Computed values

rev-vdW-DF2 gives Zr2NbSe2Te4 (P3m1) a cell volume V of 241.8 Å³ and a number of formula units Z of 1.

PBEsol gives Mg2GdNi9 (R-3m) a cell volume V (hexagonal axes, 36 atoms) of 463.7 Å³.